Computed values

[r2SCAN+rVV10] K3P7S19 (No. 4): unit-cell volume (Z = 2) = 1397 Å³
[PET-OMAD-S (machine-learned potential)] BaSr2Te3 (No. 164): unit-cell volume = 227.3 Å³, number of atoms in the cell = 6